Computed values

r2SCAN+rVV10 gives CdFrGdTe3 (space group Cmcm, no. 63) a magnetization M of 0.0 μB/atom.